Computed values

In2Zn3Se6 (R3) was studied in r2SCAN+rVV10, where its bulk modulus K equals 46 GPa.
Within GGA-PBEsol, CdCaSi (P4/nmm) is found to have a bulk modulus K of 58 GPa.
WSr3O6 (R-3c) was studied in r²SCAN, where its bulk modulus K equals 96 GPa.
Within r²SCAN, La3Ni2Rh2As4 (P-3m1) is found to have a bulk modulus K of 111 GPa.
SnPtGe (F-43m) was studied in r²SCAN, where its bulk modulus K equals 116 GPa.
Al3LiSb2Te2 (P-4m2) was studied in r2SCAN+rVV10, where its bulk modulus K equals 42 GPa.
Within r²SCAN, Rh2La3Ge3 (Cmcm) is found to have a bulk modulus K of 78 GPa.
Within r2SCAN+rVV10, NaCsTe (P4/nmm) is found to have a bulk modulus K of 18 GPa.